Q: What does DFT-r2SCAN give for Sn3Rh9Y3Si2 in P-62m, no. 189?
A: The interband ε2 (3 eV) is 11 and the interband ε2 (5 eV) is 11.